## Bi$_2$Ca$_4$O (I4/mmm)
PBEsol results
volume of the conventional unit cell (14 atoms): 361.3 Å³
volume per atom: 25.81 Å³

## AlAuSe$_2$ (C2/m)
r2SCAN results
volume of the conventional unit cell (Z = 2): 183.2 Å³